DFT results

crystal	symmetry	theory	result
Al5Ir6Hf	Immm	DFT-r2SCAN	imaginary dielectric function ε2 (interband only) at 3 eV 13; imaginary dielectric function ε2 (interband only) at 5 eV 10
Ta4NiGe	I422	DFT-r2SCAN	imaginary dielectric function ε2 (interband only) at 3 eV 17; imaginary dielectric function ε2 (interband only) at 5 eV 10
SnYSe	I4/mmm	r2SCAN+rVV10	imaginary dielectric function ε2 (interband only) at 3 eV 15; imaginary dielectric function ε2 (interband only) at 5 eV 8.5
AlGa3IrCa	Pmma	DFT-r2SCAN	imaginary dielectric function ε2 (interband only) at 0.5 eV 31; imaginary dielectric function ε2 (interband only) at 0.75 eV 18; imaginary dielectric function ε2 (interband only) at 1 eV 17; imaginary dielectric function ε2 (interband only) at 1.25 eV 13; imaginary dielectric function ε2 (interband only) at 1.5 eV 17; imaginary dielectric function ε2 (interband only) at 2 eV 29
ZnPdNiHf	I-4m2	DFT-r2SCAN	imaginary dielectric function ε2 (interband only) at 0.5 eV 48; imaginary dielectric function ε2 (interband only) at 0.75 eV 38; imaginary dielectric function ε2 (interband only) at 1 eV 35; imaginary dielectric function ε2 (interband only) at 1.25 eV 30; imaginary dielectric function ε2 (interband only) at 1.5 eV 28; imaginary dielectric function ε2 (interband only) at 2 eV 23
AlZrRh2	Fm-3m	DFT-r2SCAN	imaginary dielectric function ε2 (interband only) at 0.5 eV 8.6; imaginary dielectric function ε2 (interband only) at 0.75 eV 14; imaginary dielectric function ε2 (interband only) at 1 eV 24; imaginary dielectric function ε2 (interband only) at 1.25 eV 23; imaginary dielectric function ε2 (interband only) at 1.5 eV 15; imaginary dielectric function ε2 (interband only) at 2 eV 13
BiAu3Ca4	I4/mmm	DFT-r2SCAN	imaginary dielectric function ε2 (interband only) at 3 eV 5.1; imaginary dielectric function ε2 (interband only) at 5 eV 5.5
LaScSi	P4/nmm	DFT-r2SCAN	imaginary dielectric function ε2 (interband only) at 0.5 eV 17; imaginary dielectric function ε2 (interband only) at 0.75 eV 19; imaginary dielectric function ε2 (interband only) at 1 eV 19; imaginary dielectric function ε2 (interband only) at 1.25 eV 14; imaginary dielectric function ε2 (interband only) at 1.5 eV 13; imaginary dielectric function ε2 (interband only) at 2 eV 18
ZnCo2V	Fm-3m	DFT-r2SCAN	imaginary dielectric function ε2 (interband only) at 0.5 eV 17; imaginary dielectric function ε2 (interband only) at 0.75 eV 18; imaginary dielectric function ε2 (interband only) at 1 eV 30; imaginary dielectric function ε2 (interband only) at 1.25 eV 32; imaginary dielectric function ε2 (interband only) at 1.5 eV 31; imaginary dielectric function ε2 (interband only) at 2 eV 32
InNi9Mn2	P4/mmm	DFT-r2SCAN	imaginary dielectric function ε2 (interband only) at 0.5 eV 44; imaginary dielectric function ε2 (interband only) at 0.75 eV 38; imaginary dielectric function ε2 (interband only) at 1 eV 33; imaginary dielectric function ε2 (interband only) at 1.25 eV 32; imaginary dielectric function ε2 (interband only) at 1.5 eV 27; imaginary dielectric function ε2 (interband only) at 2 eV 25
SnAuMg2La	I4mm	DFT-r2SCAN	imaginary dielectric function ε2 (interband only) at 0.5 eV 23; imaginary dielectric function ε2 (interband only) at 0.75 eV 39; imaginary dielectric function ε2 (interband only) at 1 eV 25; imaginary dielectric function ε2 (interband only) at 1.25 eV 27; imaginary dielectric function ε2 (interband only) at 1.5 eV 33; imaginary dielectric function ε2 (interband only) at 2 eV 17
Al2W5V	P-4m2	DFT-r2SCAN	imaginary dielectric function ε2 (interband only) at 0.5 eV 54; imaginary dielectric function ε2 (interband only) at 0.75 eV 51; imaginary dielectric function ε2 (interband only) at 1 eV 43; imaginary dielectric function ε2 (interband only) at 1.25 eV 39; imaginary dielectric function ε2 (interband only) at 1.5 eV 39; imaginary dielectric function ε2 (interband only) at 2 eV 28
Ca3Mg2Zn7	R-3m	DFT-r2SCAN	imaginary dielectric function ε2 (interband only) at 0.5 eV 79; imaginary dielectric function ε2 (interband only) at 0.75 eV 51; imaginary dielectric function ε2 (interband only) at 1 eV 43; imaginary dielectric function ε2 (interband only) at 1.25 eV 30; imaginary dielectric function ε2 (interband only) at 1.5 eV 23; imaginary dielectric function ε2 (interband only) at 2 eV 13
Ir3NiCa2Si4	P-4m2	DFT-r2SCAN	imaginary dielectric function ε2 (interband only) at 0.5 eV 74; imaginary dielectric function ε2 (interband only) at 0.75 eV 61; imaginary dielectric function ε2 (interband only) at 1 eV 48; imaginary dielectric function ε2 (interband only) at 1.25 eV 39; imaginary dielectric function ε2 (interband only) at 1.5 eV 26; imaginary dielectric function ε2 (interband only) at 2 eV 12
Ru5MgSi4	P4/mmm	DFT-r2SCAN	imaginary dielectric function ε2 (interband only) at 3 eV 14; imaginary dielectric function ε2 (interband only) at 5 eV 6.6
InMg3Se4	P-43m	r2SCAN+rVV10	imaginary dielectric function ε2 (interband only) at 3 eV 0.46; imaginary dielectric function ε2 (interband only) at 5 eV 4.1
ordered BaCu2Sn0.5Ge1.5	P-4m2	DFT-r2SCAN	imaginary dielectric function ε2 (interband only) at 3 eV 11; imaginary dielectric function ε2 (interband only) at 5 eV 6.7
PtPd2Mg	Fm-3m	DFT-r2SCAN	imaginary dielectric function ε2 (interband only) at 0.5 eV 104; imaginary dielectric function ε2 (interband only) at 0.75 eV 54; imaginary dielectric function ε2 (interband only) at 1 eV 37; imaginary dielectric function ε2 (interband only) at 1.25 eV 22; imaginary dielectric function ε2 (interband only) at 1.5 eV 19; imaginary dielectric function ε2 (interband only) at 2 eV 24
AlAg2La8	C2/m	DFT-r2SCAN	imaginary dielectric function ε2 (interband only) at 3 eV 8.9; imaginary dielectric function ε2 (interband only) at 5 eV 4.3
Ba2Ag4Bi3Sb	P-4m2	r2SCAN+rVV10	imaginary dielectric function ε2 (interband only) at 0.5 eV 39; imaginary dielectric function ε2 (interband only) at 0.75 eV 19; imaginary dielectric function ε2 (interband only) at 1 eV 11; imaginary dielectric function ε2 (interband only) at 1.25 eV 6.5; imaginary dielectric function ε2 (interband only) at 1.5 eV 5.0; imaginary dielectric function ε2 (interband only) at 2 eV 15
Y2SnP	R-3m	r2SCAN+rVV10	imaginary dielectric function ε2 (interband only) at 3 eV 10; imaginary dielectric function ε2 (interband only) at 5 eV 8.3
ZrYBa2O6	Fm-3m	DFT-r2SCAN	imaginary dielectric function ε2 (interband only) at 3 eV 0.06; imaginary dielectric function ε2 (interband only) at 5 eV 0.15
AlAg2Mg2	C2/c	DFT-r2SCAN	imaginary dielectric function ε2 (interband only) at 0.5 eV 46; imaginary dielectric function ε2 (interband only) at 0.75 eV 27; imaginary dielectric function ε2 (interband only) at 1 eV 25; imaginary dielectric function ε2 (interband only) at 1.25 eV 24; imaginary dielectric function ε2 (interband only) at 1.5 eV 25; imaginary dielectric function ε2 (interband only) at 2 eV 29
ScTaP2	R3m	DFT-r2SCAN	imaginary dielectric function ε2 (interband only) at 3 eV 14; imaginary dielectric function ε2 (interband only) at 5 eV 12